formula; symmetry; functional; result
Y4C5 (yttrium carbide); #55; r2SCAN; volume of the conventional unit cell (18 atoms) 289.6 Å³
MgZnSi2P4; #82; r2SCAN; "volume of the conventional unit cell 317.9 Å³; number of formula units Z 2"
tetragonal NaNbO3; P4/mbm; r2SCAN; volume of the conventional unit cell (10 atoms) 118.6 Å³
YSc5AlN7 (yttrium scandium aluminum nitride); #160; r2SCAN; "volume of the conventional unit cell (hexagonal axes) 480.8 Å³; number of formula units Z 3"
LaNbO4; I41/a; r2SCAN; "volume of the conventional unit cell 339.8 Å³; number of atoms in the cell 24"
half-Heusler LiMgAs; -; r2SCAN; volume of the conventional unit cell (Z = 4) 234.2 Å³
Na2MgCl4 (sodium magnesium chloride); #65; LDA; "volume of the conventional unit cell (Z = 2) 309.9 Å³; volume per atom 22.13 Å³"
antiperovskite Ni3CdC; -; PBEsol; "volume of the conventional unit cell 55.15 Å³; number of formula units Z 1"
alpha-quartz silicon(IV) oxide; -; rigid-ion Morse (force field); "volume of the conventional unit cell 114.0 Å³; number of atoms in the cell 9"
D023 titanium trialuminide; -; PBE; volume of the conventional unit cell (Z = 4) 253.3 Å³
CaSe2; Pa-3; PBE; "volume of the conventional unit cell 346.6 Å³; number of formula units Z 4"
TaW3Mo3Al intermetallic; #146; optB86b-vdW; "volume of the conventional unit cell (hexagonal axes) 381.8 Å³; number of formula units Z 3"